DFT results

Q: What does r2SCAN+rVV10 give for a bct In(101)/cubic CrN(100) junction?
A: The closest atomic contact across the interface is 2.38 Å and the interfacial dipole is 0.0985 eV.